HfAl2BaO6 [R32, #155] was studied in GGA-PBEsol, where its lowest ω_opt(Γ) (< 0 if imaginary) equals -238.5 cm-1. Within EAM (force field), Al5Cu [Pmmm, #47] is found to have a lowest ω_opt(Γ) (< 0 if imaginary) of 81.06 cm-1.